{"formula": "Y6MnAs2", "sg": "P-62m", "case": "(10-10) surface, 20.2 Å film", "xc": "PBEsol+DMFT", "linear specific heat coefficient γ [mJ/(mol K²)]": 32.598}
{"formula": "amorphous Si65H22N7C6 at 2.010 g/cm³", "xc": "r2SCAN+rVV10", "remark": "a learned potential made the glass; the alloy has partly unmixed", "vibrational entropy S_vib at 300 K [k_B per atom]": 1.98, "zero point energy E_ZP [meV atom⁻¹]": 111}
{"formula": "Ca4Au3Bi", "sg": "I4/mmm", "xc": "r2SCAN meta-GGA", "energy above the convex hull [meV atom⁻¹]": 62, "cohesive energy [eV atom⁻¹]": 3.46, "DOS(E_F) [per eV per atom]": 0.42, "bare Sommerfeld coefficient [mJ/(mol K²)]": 7.84, "calculated density [g/cm³]": 7.89, "formation energy with SOC [eV atom⁻¹]": -0.846}
{"formula": "VRh6Pt5", "sg": "Cmmm", "xc": "r2SCAN meta-GGA", "energy above the convex hull [meV atom⁻¹]": 21, "cohesive energy [eV atom⁻¹]": 5.69, "DOS(E_F) [per eV per atom]": 1.00, "bare Sommerfeld coefficient [mJ/(mol K²)]": 28.4, "calculated density [g/cm³]": 15.96, "formation energy with SOC [eV atom⁻¹]": -0.219}
{"formula": "Co5Al2", "sg": "R-3m", "xc": "PBEsol+DMFT", "linear specific heat coefficient γ [mJ/(mol K²)]": 153.02}
{"formula": "Mg2Pt5Ge", "sg": "Pbam", "xc": "r2SCAN meta-GGA", "energy above the convex hull [meV atom⁻¹]": 0.0, "cohesive energy [eV atom⁻¹]": 5.20, "DOS(E_F) [per eV per atom]": 0.12, "bare Sommerfeld coefficient [mJ/(mol K²)]": 2.24, "calculated density [g/cm³]": 15.15, "formation energy with SOC [eV atom⁻¹]": -0.702}
{"formula": "BiScOsO6", "sg": "P-31c", "xc": "r2SCAN meta-GGA", "energy above the convex hull [meV atom⁻¹]": 46, "cohesive energy [eV atom⁻¹]": 5.39, "DOS(E_F) [per eV per atom]": 0.39, "bare Sommerfeld coefficient [mJ/(mol K²)]": 8.37, "calculated density [g/cm³]": 7.62, "formation energy with SOC [eV atom⁻¹]": -1.837}
{"formula": "InNbO4", "sg": "P2/c", "xc": "r2SCAN, quasi-harmonic to first order, at constant pressure, with the electrons' part, if any", "r2SCAN-calculated heat capacity Cp at 300 K [J/(mol K)]": 114.6}
{"formula": "BaIr2B2", "sg": "I4/mmm", "xc": "r2SCAN meta-GGA", "energy above the convex hull [meV atom⁻¹]": 0.0, "cohesive energy [eV atom⁻¹]": 6.34, "DOS(E_F) [per eV per atom]": 0.23, "bare Sommerfeld coefficient [mJ/(mol K²)]": 2.70, "calculated density [g/cm³]": 10.16, "formation energy with SOC [eV atom⁻¹]": -0.590}
{"formula": "SrRh6Se8", "sg": "R-3", "xc": "r2SCAN meta-GGA", "energy above the convex hull [meV atom⁻¹]": 103, "cohesive energy [eV atom⁻¹]": 4.26, "DOS(E_F) [per eV per atom]": 0.45, "bare Sommerfeld coefficient [mJ/(mol K²)]": 15.9, "calculated density [g/cm³]": 7.25}
{"formula": "MgZn3Se4", "sg": "P-43m", "xc": "r2SCAN meta-GGA", "S_vib at 50 K [J/(mol K)]": 36.0, "S_vib at 100 K [J/(mol K)]": 102.4, "S_vib at 200 K [J/(mol K)]": 209.6, "S_vib at 298 K [J/(mol K)]": 281.6, "S_vib at 600 K [J/(mol K)]": 416.8, "S_vib at 1000 K [J/(mol K)]": 517.6}
{"formula": "PdNi6", "sg": "R-3m", "xc": "PBEsol+DMFT", "linear specific heat coefficient γ [mJ/(mol K²)]": 175.21}